DFT results

KBeSb [P-6m2]
functional: r2SCAN
volume of the conventional unit cell (Z = 1): 83.31 Å³

Sr₂AgO₃ [#71]
functional: r2SCAN+rVV10
unit cell volume (Z = 2): 185.3 Å³
volume per atom: 15.44 Å³

NaSr5GeSe5 [Pm]
functional: r2SCANh
volume of the unit cell (Z = 4): 1451 Å³

TiMnCoGe [#216]
functional: PET-OMat-S (machine-learned potential)
volume of the conventional unit cell (16 atoms): 196.6 Å³

HfPd₂NiGe₂ [#115]
functional: PBEsol
unit-cell volume: 94.93 Å³
number of formula units Z: 1

SrMg₂Rh [#63]
functional: r2SCAN+SOC
unit-cell volume: 392.1 Å³
number of atoms in the cell: 16
volume per atom: 24.51 Å³

TaNb3Au2 [Amm2]
functional: PBEsol
unit cell volume (12 atoms): 206.0 Å³

Ir₃B₂ [#74]
functional: PET-OMat-S (machine-learned potential)
cell volume V: 238.1 Å³
number of atoms in the cell: 20
volume per atom: 11.90 Å³

SrZrSi [#10]
functional: r2SCAN
conventional cell volume: 1384 Å³
number of atoms in the cell: 48
volume per atom: 28.83 Å³

LuCuCd₂Se₄ [#156]
functional: r2SCAN+rVV10
cell volume (8 atoms): 201.0 Å³

GeSi₅ [#156]
functional: r2SCAN
cell volume V (Z = 1): 123.0 Å³

K₃PaU₂S₆ [#12]
functional: r2SCAN+rVV10
cell volume (24 atoms): 625.2 Å³
volume per atom: 26.05 Å³

BaMnAlIn₂ [#123]
functional: optB88-vdW
cell volume (Z = 1): 125.5 Å³

tetragonal KO₂
functional: r2SCAN
unit-cell volume: 98.82 Å³
number of atoms in the cell: 6

LiSc₂O₃ [#71]
functional: r2SCAN
cell volume V (Z = 2): 123.1 Å³
volume per atom: 10.26 Å³

Zr₂MoFe₃ [#166]
functional: r2SCAN
conventional cell volume (hexagonal axes, 18 atoms): 282.2 Å³

IrNiGeSi [Pmm2]
functional: r2SCAN
unit cell volume: 52.88 Å³
number of atoms in the cell: 4
volume per atom: 13.22 Å³

NaLa₂TaS₂O₄ [#1]
functional: PBEsol
conventional cell volume (10 atoms): 177.4 Å³
volume per atom: 17.74 Å³

ideal β-cristobalite GeO₂
functional: r2SCAN
volume of the conventional unit cell: 496.3 Å³
number of formula units Z: 8

ordered AgIn₀.₅Ga₀.₅Se₂ [#82]
functional: r2SCAN+rVV10
conventional cell volume (16 atoms): 417.0 Å³

MoWSe₄ [#187]
functional: rVV10
volume of the conventional unit cell: 128.1 Å³
number of formula units Z: 1

Ru3NiSi4 [R3]
functional: PET-OMat-S (machine-learned potential)
unit-cell volume (hexagonal axes): 305.8 Å³
number of formula units Z: 3
volume per atom: 12.74 Å³

ordered Hf₀.₅Ti₀.₅TaO₄ [#65]
functional: SevenNet-l3i5 (machine-learned potential)
volume of the unit cell (24 atoms): 286.8 Å³

FeOBr [#13]
functional: r2SCAN+rVV10
cell volume V (Z = 2): 106.6 Å³